compound; symmetry; method; remark; result
film of Hf₂Si on GaN(0001); -; r²SCAN with HSE06 band edges; this method failed its lab check; "Schottky barrier height for electrons 1.31 eV; Schottky barrier height for holes 1.84 eV"
Ca₃Ag₄Al₂; C2/m; DFT-r2SCAN; -; "minimum Ag–Al interatomic distance 2.63 Å; minimum Ca–Ag interatomic distance 3.06 Å"